First-principles data

According to r2SCAN+rVV10, Nb2SeS3 [R-3m, No. 166] has an energy of formation of -1.12 eV per atom.